Calculated properties

formula; symmetry; method; result
InGaSb2; Cm; MACE-MPA-0 (machine-learned potential); "unit cell volume 524.8 Å³; number of formula units Z 4"
MgCoPdO3; P2_1/m; r2SCAN+U; unit cell volume (Z = 2) 121.8 Å³